First-principles data

crystal & symmetry & system & functional & remark & result \\
\hline
YNiAl2 & Cmcm & - & r²SCAN & - & permittivity at 633 nm (ε1) -0.87; permittivity at 633 nm (ε2) 19 \\
YAcAu2Si2 & P-3m1 & - & r²SCAN & - & states at Fermi level with spin-orbit coupling 0.32 per eV per atom \\
MgGa2O4 & P4122 & substitutional Sm on the Mg site, under the most favorable growth conditions for the defect & r2SCAN with HSE06 band edges & further charges may be stable & formation energy with Fermi level at valence band top (charge 0) 4.09 eV \\
Hf2NbMn8Al & P3m1 & - & r²SCAN & - & density 8.49 g/cm³; energy above competing phases 35 meV/atom; cohesive energy 4.19 eV/atom; states at Fermi level 0.73 per eV per atom \\
MgHfWO6 & P42nm & T = 600 K & r²SCAN & - & frequency below which heat is carried in 100 nm grains (50%) 75 cm-1; frequency below which heat is carried in 100 nm grains (90%) 263 cm-1 \\
Cd3SbCl3 & Pm & - & GGA-PBEsol & - & transverse speed of sound in a polycrystal 1.170 km/s; elastic Debye temperature 120.7 K \\
RaHgF5 & Immm & - & r²SCAN & - & sizes of spin moments (with spin-orbit coupling, Hg) 0.31 μB; sizes of spin moments (with spin-orbit coupling, F) 0.12 μB \\
SrHfTeO6 & P-31c & - & r²SCAN & - & quadrupole coupling size (O) 6.18 MHz; highest NQR line (O) 1.84 MHz \\
BaMgF4 & Cmc21 & H interstitial & DD-RSH-CAM & - & transition level above valence band (+1/-1) 9.28 eV; transition level below conduction band (+1/-1) 3.95 eV \\
Nb3B2S & P63/mmc & - & r²SCAN & - & states at the Fermi level 0.35 per eV per atom \\
Cu3Mn4S8 & Cm & - & r²SCAN & metallic, and in good metals electrons carry most of the heat & bulk over shear modulus 2.32; longitudinal sound speed 5.07 km/s; transverse sound speed 2.65 km/s; mean sound speed 2.97 km/s; Debye temperature 339 K; minimum lattice thermal conductivity 0.85 W/(m K) \\
Mg2CdO3 & P-3m1 & +1.6% biaxial strain in the (10-10) plane & DFT-LDA & - & energy relative to the unstrained cell 5.371 meV/atom; mean in-plane stress, positive in tension 5.069 GPa \\